Computed values

* zinc selenate (Cmcm, no. 63), window: 700 1400: r²SCAN frequency of the most intense Raman mode in the 700–1400 cm⁻¹ range 875 1/cm, Raman scattering efficiency of the strongest peak in the 700–1400 cm⁻¹ range 358.9 10⁻⁹ per cm and steradian, total Raman dS/dΩ (non-LO modes, 700–1400 cm⁻¹) 746.2 10⁻⁹ per cm and steradian, integrated intensity of the strongest Raman peak between 700 and 1400 cm⁻¹ relative to the total above 50 cm⁻¹ (LO modes excluded) 35 %, maximum zone-center phonon frequency without the nonanalytic correction 926 1/cm